Electrons in ScPSe4 (P-1) was studied in HSE06+SOC, where its thermoelectric power (TEP) at 300 K with doping of 1e+18 per cubic centimetre equals -527 μV/K, its thermoelectric power (TEP) at 300 K with doping of 1e+19 per cubic centimetre equals -330 μV/K, its thermoelectric power (TEP) at 300 K with doping of 1e+20 per cubic centimetre equals -143 μV/K and its thermoelectric power (TEP) at 300 K with doping of 1e+21 per cubic centimetre equals -27 μV/K. AuPt₂S₄ (#10) (at T = 300 K) was studied in r²SCAN, where its ω at 50% κph accumulation (100 nm grains) equals 120 cm^-1 and its ω at 90% κph accumulation (100 nm grains) equals 172 cm^-1. Within PBEsol, PdRh₆Ir (#123) is found to have a near-Fermi-level density of states (DOS, window half-width ≈ 0.4 eV) of 1.286 states/eV per atom. Within WC, MnAlPb (I4mm) is found to have a volume of 19 Å³ per atom. Within r²SCAN+U, NpPbRbCl₆ (#163) is found to have a local magnetic moment on Np of 3.71 μB. Within r²SCAN, CuZr₄Si (#124) is found to have a d ln M/d ln V of 4.83 and a bulk modulus (K) of 119 GPa. Within r²SCAN+rVV10, Co(0001) on LaAlO3(10−14) (rhombohedral perovskite structure) (remark: this method failed a lab check: a work of adhesion's change between two substrates) is found to have a work of separation of 1.42 J/m², a work of adhesion (capped at twice the metal surface energy) of 1.42 J/m² and an angle of contact of 116 °. Within r²SCAN+rVV10, AgMgTe2 (Amm2) is found to have a CIELAB lightness L* of 56, an a* (CIELAB colour) of 17, a CIELAB b* of 10 and a C* of 20. NbLiO₂ (#160) (at T = 600 K) was studied in r²SCAN, where its ω at 50% κph accumulation (100 nm grains) equals 162 cm^-1 and its ω at 90% κph accumulation (100 nm grains) equals 338 cm^-1. tetragonal perovskite NbSrO₃ (#140) was studied in r²SCAN, where its unscreened plasma energy of the conduction electrons equals 4.69 eV, its energy of the lowest-lying plasmon equals 2.22 eV, its photon-energy span of the clear window above the plasmon equals 2.75 eV, its −Re(ε)/Im(ε) at a wavelength of 633 nm equals 3.1, its percentage of solar radiation absorbed by an opaque slab equals 37 % and its visible transmittance T_vis at a film thickness of 10 nm equals 96 %. glassy Ta₀.₇₂Hf₀.₂₂Zr₀.₀₆O₂.₃₆ was studied in r²SCAN (remark: a learned potential made the glass), where its zero-frequency dielectric constant equals 17.175. Within r²SCAN, IrRuLa₄ (#65) is found to have a volume of 33 Å³ per atom. AmBi₂O₄Br (#123) was studied in r²SCAN, where its volume equals 18 Å³ per atom. Within HISS+SOC, C₇H₅P (#7) is found to have a computed Eg (direct) of 4.224 eV. Within r²SCAN, AgCu₃Ba₄ (#25) is found to have a real permittivity ε′ at 633 nm of -7.2 and an imaginary part of the dielectric function at 633 nm of 9.8. K3Bi2NpS6 (C2/m) was studied in r²SCAN+rVV10, where its magnetic moment per atom equals 0.0 μB per atom. Within r²SCAN+rVV10 shifted to the HSE06 gap, GaYK₂Br₆ (#146) is found to have a n∞ of 1.84, a high-frequency relative permittivity of 3.39, a n at 589 nm of 1.90, a long-wavelength Δn of 0.021, a 589 nm birefringence of 0.022 and an Abbe's number of 19. Holes in BaMg2Al2N4 (Cm) was studied in r²SCAN+SOC, where its thermoelectric power (TEP) at 300 K with doping of 1e+18 per cubic centimetre equals 605 μV/K, its thermoelectric power (TEP) at 300 K with doping of 1e+19 per cubic centimetre equals 408 μV/K, its thermoelectric power (TEP) at 300 K with doping of 1e+20 per cubic centimetre equals 219 μV/K and its thermoelectric power (TEP) at 300 K with doping of 1e+21 per cubic centimetre equals 86 μV/K. MnNi3S4 (P-43m) (-0.75% biaxial strain in the (110) plane) was studied in PBEsol, where its minimum optical phonon frequency ω_min at the Γ point (imaginary modes negative) equals 120.0 cm^-1. Al₅LiSe₈ (#111) was studied in HSE06, where its computed band gap Eg equals 2.7 eV. Within r²SCAN, WCaBa₂N₄ (#70) is found to have a 11 component of the elastic stiffness tensor in Voigt notation of 133 GPa, a 12 component of the elastic stiffness tensor in Voigt notation of 50.0 GPa, a 13 component of the elastic stiffness tensor in Voigt notation of 60.4 GPa, a 22 component of the elastic stiffness tensor in Voigt notation of 161 GPa, a 23 component of the elastic stiffness tensor in Voigt notation of 60.1 GPa and a 33 component of the elastic stiffness tensor in Voigt notation of 120 GPa. Au₂PtY₃ (#123) was studied in r²SCAN, where its number of 4d electrons per yttrium atom in filled states equals 2.1, its centroid of the occupied Y 4d PDOS (EF = 0) equals -2.74 eV, its number of 5d electrons per platinum atom in filled states equals 9.0, its centroid of the occupied Pt 5d PDOS (EF = 0) equals -3.40 eV, its number of 5d electrons per gold atom in filled states equals 9.6 and its centroid of the occupied Au 5d PDOS (EF = 0) equals -5.08 eV. Within r²SCAN+U, NiHgF₆ (#148) is found to have a B/G ratio of 2.61, a longitudinal sound velocity of 3.04 km/s, a vt of 1.53 km/s, a vm of 1.72 km/s, a Debye characteristic temperature of 220 K and a minimum lattice thermal conductivity κ_min of 0.63 W/(m K). InPdYb (#189) was studied in r²SCAN, where its DOS at the Fermi level (SOC included) equals 1.79 per eV per atom. Within r²SCAN+SOC, holes in V₂AgLiO₄F₄ (#13) (remark: The holes are so heavy that they may hop rather than move in bands, which the calculation assumes) is found to have a thermoelectric power (TEP) at 600 K with doping of 1e+18 per cubic centimetre of 870 μV/K, a thermoelectric power (TEP) at 600 K with doping of 1e+19 per cubic centimetre of 671 μV/K, a thermoelectric power (TEP) at 600 K with doping of 1e+20 per cubic centimetre of 473 μV/K and a thermoelectric power (TEP) at 600 K with doping of 1e+21 per cubic centimetre of 276 μV/K. Rb₂SeO₃ (#150) was studied in r²SCAN, where its volume equals 22 Å³ per atom. AgCaSrSi₃ (#69) was studied in r²SCAN, where its CIELAB lightness L* equals 69, its a* (CIELAB colour) equals -1, its CIELAB b* equals -7 and its C* equals 7. The (110) surface of TaNi4Pd (F-43m) (ending in half a plane of Ni over TaNi2Pd) was studied in r²SCAN, where its work function equals 4.4 eV. Fe₂Na₃SbO₆ (#12) was studied in r²SCAN+U, where its B/G ratio equals 2.77, its longitudinal sound velocity equals 5.71 km/s, its vt equals 2.82 km/s, its vm equals 3.17 km/s, its Debye characteristic temperature equals 419 K and its minimum lattice thermal conductivity κ_min equals 1.2 W/(m K). Within r²SCAN+U, CuMnSbO4F2 (Pna21) is found to have a highest magnetic moment on any atom of 3.42 μB, a magnetic polarization J of 0.00 T and a ferromagnetic stabilization energy relative to the lowest competing magnetic order of -1 meV per magnetic atom. Sc₂PSe (#59) was studied in TPSS (remark: doubtful: it includes the strain energy of another functional's geometry), where its E_form equals -1.7 eV/atom. Within HSE06, K_Ba in Ba₂NH (#166) is found to have a (+3/+2) defect level above the top of the valence band of 0.47 eV, a (+3/+2) defect level below the bottom of the conduction band of 1.51 eV, a (+2/-1) defect level above the top of the valence band of 1.11 eV and a (+2/-1) defect level below the bottom of the conduction band of 0.87 eV.